Calculated properties

Task: estimate the DFT (r2SCAN) result for hexagonal Th2RhAuPb2 in P63mc.
Answer: net moment per formula unit 0.00 μB

Q: What does DFT (r2SCAN) give for rhombohedral LiB in R-3m?
A: The magnetic moment is 0.00 μB per formula unit.

Q: What does hybrid DFT (HSE06) give for tetragonal PbMn4Se2Te3 in I-4m2 (remark: another spin order may be lower)?
A: The total spin moment is 20.00 μB per formula unit.

Q: What does DFT (PBE) give for tetragonal Pb2RuSnO6 in P4/mmm (remark: another spin order may be lower)?
A: The total magnetization per formula unit is 1.53 Bohr magnetons.

Q: What does r2SCAN+rVV10 give for orthorhombic Cs2O in Pnma?
A: The total spin moment is 0.00 μB/formula unit.

Q: What does DFT (LDA) give for stannite-type Cu2CoSiS4?
A: The net moment per formula unit is 0.00 μB.

Q: What does r2SCAN+rVV10 give for cubic Ti4Cd2N in Fd-3m?
A: The magnetic moment per formula unit is 0.00 μB.

Task: estimate the vdW-DF result for CaTi2O4-type Fe3O4 (remark: not the ground state).
Answer: magnetic moment per formula unit 12.37 μB

Task: estimate the DFT (PBE) result for cubic Mg2NiGa in F-43m.
Answer: magnetic moment per formula unit 0.00 μB

Task: estimate the r2SCAN+U+rVV10 result for ZrVBr6 in P-31m.
Answer: magnetic moment 0.00 μB/formula unit

Task: estimate the r2SCAN+rVV10 result for Sc2NiCu in Fm-3m.
Answer: magnetic moment per formula unit 0.00 μB

Q: What does DFT (r2SCAN) give for triclinic BiTiO4 in P-1?
A: The total spin moment is 0.00 μB per formula unit.

Task: estimate the DFT (r2SCAN) result for tetragonal Ca2Ru2Al2B in I4/mmm.
Answer: net magnetic moment 0.00 μB/formula unit

Q: What does DFT (r2SCAN) give for Ca3SiO in Pnma?
A: The total magnetization per formula unit is 0.00 Bohr magnetons.

Task: estimate the r2SCAN+rVV10 result for orthorhombic Au3Zn in Cmce.
Answer: magnetic moment 0.00 μB per formula unit

Q: What does hybrid DFT (HSE06) give for trigonal AlThSbO6 in P312?
A: The magnetic moment per formula unit is 0.00 μB.